First-principles data

Task: estimate the vdW-DF result for Ba3SrTa2S9 (space group #164).
Answer: cell volume 421.1 Å³, number of atoms in the cell 15 and volume per atom 28.07 Å³

Q: What does r2SCAN give for Ca2Re2O7 (space group #36)?
A: The cell volume (Z = 4) is 546.9 Å³.